Simulation summary

LaRu2Al2B in P4/mmm by r2SCAN => absorption cross section per particle volume (C_abs/V) for a small sphere immersed in water, 400 to 700 nm 15 μm²/μm³, absorption cross section per particle volume (C_abs/V) for a small sphere immersed in water, 700 to 1350 nm 8.1 μm²/μm³
tetragonal Sr₂Pt₄ZnGe₃ in P4̄m2 by r2SCAN => worst-axis ρ0λ 22.1 ×10⁻¹⁶ Ω m²
orthorhombic CdP₂ (cadmium diphosphide) in Pna2₁, mobile holes (h⁺) by HSE06 + spin-orbit coupling => 900 K Seebeck coefficient when doped to 1e+18 carriers per cubic centimeter 744 uV/K, 900 K Seebeck coefficient when doped to 1e+19 carriers per cubic centimeter 546 uV/K, 900 K Seebeck coefficient when doped to 1e+20 carriers per cubic centimeter 352 uV/K, 900 K Seebeck coefficient when doped to 1e+21 carriers per cubic centimeter 181 uV/K
monoclinic La₃AuO₆ in P2/m by r2SCAN => volume per atom 15.5 Å3/atom